Sc$_{9}$Mg$_{3}$O$_{2}$ in P$\bar{3}$m1, #164
functional: r²SCAN
C$_{11}$: 151 GPa
C$_{12}$: 39.1 GPa
C$_{13}$: 27.8 GPa
C$_{33}$: 162 GPa
C$_{44}$: 42.4 GPa
C$_{14}$: -15.0 GPa

PdSiSe$_{3}$ in C2/m, #12
functional: r²SCAN+rVV10
C$_{44}$: 20.5 GPa
C$_{55}$: 4.4 GPa
C$_{66}$: 7.0 GPa
C$_{15}$: -0.3 GPa
C$_{25}$: -0.4 GPa
C$_{35}$: -0.1 GPa